DD-RSH-CAM gives Ba2MgO6Te (C2/m) (cell parameters taken from Sr2MgTeO6) a calculated band-gap energy of 6.2 eV.